Computed values

C17H17ClN2O3 in P-1, F-for-O substitution (F_O), 2i site, fractional coordinates 0.21, 0.91, 0.35, in equilibrium with the competing phases the host would decompose into by r2SCAN+rVV10 with HSE06 band edges => formation energy with Fermi level in mid gap 2.38 eV
antiperovskite Mg3BiN, Al-for-Mg substitution (Al_Mg), in the growth limit that most favours this defect by r2SCAN with HSE06 band edges => formation energy with Fermi level in mid gap 1.81 eV
Mg2ZnN2 in I4/mmm, interstitial Mg, in equilibrium with the phases into which the crystal would decompose by r2SCAN with HSE06 band edges (remark: further charges may be stable) => formation energy with Fermi level in mid gap 3.59 eV
K2Si2O5 in Cc, K vacancy (V_K), lattice site 4a (0.16 0.22 0.6), growth environment most favourable for its incorporation by r2SCAN with HSE06 band edges (remark: further charges may be stable) => formation energy with Fermi level in mid gap 0.11 eV
Cu2CdSnTe3S in Cm, N-for-S substitution (N_S), in the growth limit that most favours this defect by r2SCAN+rVV10 with HSE06 band edges => formation energy with Fermi level in mid gap 2.63 eV
LiTbSe2 in R-3m, Br-for-Se substitution (Br_Se), in the growth limit that most favours this defect by r2SCAN with HSE06 band edges (remark: further charges may be stable) => formation energy with Fermi level in mid gap -0.51 eV
Cd2Si2AsP3 in C2, O-for-As substitution (O_As), in the growth limit that most favours this defect by r2SCAN with HSE06 band edges (remark: further charges may be stable) => formation energy with Fermi level in mid gap 2.14 eV
CuGa2AsTe2 in I-4m2, As on the Te site (As_Te), in the growth limit that most favours this defect by r2SCAN+rVV10 with HSE06 band edges => formation energy with Fermi level in mid gap 0.20 eV
Ca2PtSnO6 in P21/c, interstitial H (H_i), in the growth limit that most favours this defect by r2SCAN with HSE06 band edges => formation energy with Fermi level in mid gap 1.07 eV
Ca2BiGaO6 in P21/c, interstitial H (H_i), host decomposition products as atomic reservoirs by r2SCAN with HSE06 band edges (remark: further charges may be stable) => formation energy with Fermi level in mid gap 0.32 eV
CoP2 in P21/c, N on P's site, site 4e at 0.16 0.13 0.82, in the growth that favours it most by r2SCAN with HSE06 band edges (remark: further charges may be stable) => formation energy with Fermi level in mid gap 2.47 eV
Bi2GeO5 in Cmc21, Dy-for-Bi substitution (Dy_Bi), in the growth limit that most favours this defect by r2SCAN with HSE06 band edges (remark: further charges may be stable) => formation energy with Fermi level in mid gap 0.40 eV
In4Sn3O12 in P1, interstitial H (H_i), in the growth limit that most favours this defect by r2SCAN with HSE06 band edges => formation energy with Fermi level in mid gap -0.67 eV
SrCuScSe3 in P21/m, Mg-for-Cu substitution (Mg_Cu), in the growth limit that most favours this defect by r2SCAN with HSE06 band edges => formation energy with Fermi level in mid gap 0.94 eV
AgCuZnSnTe4 in I-4, Zn on the Cu site (Zn_Cu), in the growth limit that most favours this defect by r2SCAN+rVV10 with HSE06 band edges => formation energy with Fermi level in mid gap 0.37 eV
Ag2CdSnSe2S2 in Fmm2, F-for-S substitution (F_S), in the growth limit that most favours this defect by r2SCAN+rVV10 with HSE06 band edges => formation energy with Fermi level in mid gap 1.18 eV
ordered Sr0.75Ca0.25O in Cmmm, O self-interstitial (O_i), in the growth limit that most favours this defect by r2SCAN with HSE06 band edges => formation energy with Fermi level in mid gap 1.63 eV
Ag3Sn2Si3P6 in I-43m, Ge-for-P substitution (Ge_P), in the growth limit that most favours this defect by r2SCAN with HSE06 band edges => formation energy with Fermi level in mid gap -0.08 eV
perovskite CaSnO3, La-for-Ca substitution (La_Ca), in the growth limit that most favours this defect by r2SCAN with HSE06 band edges (remark: further charges may be stable) => formation energy with Fermi level in mid gap -1.00 eV
zinc-blende CdS, Ag-for-Cd substitution (Ag_Cd), in the growth limit that most favours this defect by r2SCAN with HSE06 band edges (remark: further charges may be stable) => formation energy with Fermi level in mid gap 0.70 eV
Y3IrO6 in R-3, Y vacancy, in the growth that favours it most by r2SCAN with HSE06 band edges (remark: further charges may be stable) => formation energy with Fermi level in mid gap -0.55 eV
Ag2MgSnS4 in P-42m, F-for-S substitution (F_S), in the growth limit that most favours this defect by r2SCAN with HSE06 band edges (remark: further charges may be stable) => formation energy with Fermi level in mid gap 1.61 eV
MoSeS in P-6m2, Mo vacancy (V_Mo), defect at 1d (1/3, 2/3, 0.5), optimal synthesis conditions for its formation by r2SCAN+rVV10 with HSE06 band edges => formation energy with Fermi level in mid gap 3.58 eV
Cu2HgSiS4 in Pmn21, Hg vacancy (V_Hg), in the growth limit that most favours this defect by r2SCAN with HSE06 band edges (remark: further charges may be stable) => formation energy with Fermi level in mid gap 0.82 eV